Calculated properties

RPA+ on r²SCAN's orbitals predicts that H migration by the interstitial mechanism in BAs (zinc-blende, charge -1) (remark: r2SCAN's own value at that k-point differs by 0.32 eV from that with the cell's usual sampling, so the defect's levels disperse or its state differs; this method missed its lab check) has a migration energy barrier for 3D percolation of 1.09 eV.
r²SCAN+rVV10 predicts that KAg2RhCl6 (R-3) has an ab-plane hole mass of 2.9 m₀.
r2SCAN meta-GGA predicts that Sr4Mg3 (P6/mmm) has an average volume per atom of 40.1 Å³/atom.
r2SCAN meta-GGA predicts that a (10-10)-oriented ScRu$_3$Sn$_2$ surface (P-3m1, trigonal) (7.8 Å thick film) has an electronic DOS in a window of about ±0.2 eV centered on the Fermi energy of 0.674 states/eV per atom.
r2SCAN meta-GGA predicts that Ti$_6$TaIr$_5$ (Cmmm, orthorhombic) has a Re ε$_r$ at 633 nm wavelength of -6.4 and an imaginary relative permittivity (2nk) at 633 nm of 36.
r²SCAN+SOC predicts that ordered CuIn$_{0.5}$Al$_{0.5}$Se$_{1.5}$S$_{0.5}$ (P1, triclinic) (remark: The undoped crystal's own electrons and holes change the coefficient by 10 μV/K or more up to 10¹⁹ per cm³ at 900 K, and the second set's often at heavier doping and lower temperature too. Those values hang on the gap, and on giving electrons and holes the same relaxation time. r2SCAN usually makes a gap too narrow. HSE06 gives these bands a gap of 1.55 eV) has an intrinsic Seebeck coefficient at 600 K with DOS scattering of -632 μV/K and an intrinsic Seebeck coefficient at 900 K with DOS scattering of -399 μV/K.
r2SCAN meta-GGA gives ScTi$_2$ZnN (P4/mmm, tetragonal) a closest Ti–N contact distance of 2.05 Å, a closest Sc–N contact distance of 2.17 Å and a closest Sc–Zn contact distance of 2.91 Å.
DFT (PBEsol) predicts that ordered GeS$_{0.4}$Se$_{0.4}$Te$_{0.2}$ (R3m, rhombohedral) has a calculated largest spacing between adjacent energy levels near the Fermi level of 0.243 eV and a calculated HOMO-LUMO energy gap ΔE$_{HL}$ of 0.243 eV.
r²SCAN+D3(BJ) predicts that C$_6$H$_{18}$N$_8$O$_6$Te$_2$ (P-1, triclinic) (remark: doubtful: two programs disagree under rVV10) has an average volume per atom of 9.6 Å³/atom.
r2SCAN meta-GGA predicts that Y$_3$IrAl$_3$Ge$_2$ (P-62m, hexagonal) has a N_4d(E$_F$) of Y in states/(eV·Y atom) of 0.42, a N_5d(E$_F$) of Ir in states/(eV·Ir atom) of 0.21, a N_3p(E$_F$) of Al in states/(eV·Al atom) of 0.13, a N_4s(E$_F$) of Ge in states/(eV·Ge atom) of 0.009 and a N_4p(E$_F$) of Ge in states/(eV·Ge atom) of 0.067.
r2SCAN meta-GGA gives the 193Ir Mössbauer spectrum of Ho3Ir (Pnma) an isomer shift at Ir nuclei with respect to a metallic Ir absorber of 2.75 mm/s.
r2SCAN meta-GGA predicts that Sc$_2$MgInC (P4/mmm, tetragonal) has a number of electrons in occupied 2p states per C atom of 3.7 and a normalized first moment of the occupied C 2p projected density of states about E$_F$ of -2.34 eV.
r²SCAN+rVV10 gives I-4 Ni3P(101) on P-1 Ca2V2O7(001) a minimum distance across the interface d$_{min}$ of 1.83 Å and a potential step due to the interface dipole of 0.827 eV.
r²SCAN+U gives Ag$_2$NiTeO$_6$ (P-1, triclinic) an average volume per atom of 11.9 Å³/atom.
r2SCAN meta-GGA gives SrGaOsO$_5$ (C2/c, monoclinic) a calculated VBM–CBM gap of 1.29 eV.
r2SCAN meta-GGA gives WMn2Ge (P4/mmm) (+2.25% biaxial strain in the (001) plane, other dimensions held) a nearest-neighbor distance averaged over all atoms of 2.574 Å, a shortest Mn nearest-neighbour distance of 2.571 Å and a longest Mn bond length in the first coordination shell of 3.043 Å.